Simulation summary

Crystal  Space group  System  Method  Remark  Result
Ir3RhPt2  P3m1  -  DFT-HSE06  -  density of electronic states g(E) within roughly 0.2 eV on either side of the Fermi level 1.259 states/eV per atom
K3Tm2BiTe6  C2/m  -  r2SCAN+rVV10 shifted to the HSE06 gap  4f levels left out  lowest photon energy with direct absorption coefficient α_dir ≥ 1 μm⁻¹ 2.99 eV; calculated onset energy in excess of the band gap E_g 0.25 eV; lowest photon energy with direct absorption coefficient α_dir ≥ 10 μm⁻¹ 3.01 eV; coefficient of direct absorption for 589 nm light 0.00 per μm; maximum theoretical PV efficiency for a 0.5-micrometer-thick absorber (direct absorption only) 4.3 %
Sr3Au2Zn9  Immm, orthorhombic  -  DFT-r2SCAN  -  electronic density of states at the Fermi level N(E_F) 0.34 per eV per atom
Y2Ni4InGa3  P-4m2  -  DFT-r2SCAN  -  V/N 16.8 Å³ per atom
HoPtIn  P-62m, hexagonal  -  DFT-r2SCAN  -  ε_1 at 633 nm 4.7; ε″(633 nm) 18
orthoferrite EuFeO3  Pnma, orthorhombic  -  DFT-HSE06  -  calculated minimum direct band gap 2.39 eV
CuScOSe  P4/nmm, tetragonal  -  DFT-r2SCAN  -  electron effective mass 1.40 m_e
rock-salt terbium(III) nitride  -  -  RPBE  -  polycrystalline shear modulus G 114 GPa; Young's modulus of a randomly oriented polycrystal 273 GPa; orientation-averaged Poisson's ratio 0.194; second-order elastic constant C11 297 GPa; second-order elastic constant C12 74.4 GPa; second-order elastic constant C13 74.4 GPa
CaLaMgGa  F-43m, cubic  -  DFT-r2SCAN  -  mean Bader basin volume V_Bader of Ca 15.9 Å3; mean Bader basin volume V_Bader of La 29.2 Å3; mean Bader basin volume V_Bader of Mg 26.9 Å3; mean Bader basin volume V_Bader of Ga 39.3 Å3
ZrN–InGaP2(110) interface  -  -  DFT-r2SCAN  -  interface energy 1.43 J/m2
MgCe2Si2  P4/mbm, tetragonal  neutral v_Ce, 30-atom cell, chemical potentials of the pure elements  DFT-PBEsol  -  ΔE_f 3.23 eV
P-43n Ag3PO4(100)/P42/nmc ZrO2(001) interface  -  -  r2SCAN+rVV10  -  interfacial work of separation 1.18 J/m2; d_min (film–substrate) 2.22 angstrom; interfacial dipole shift -0.65 eV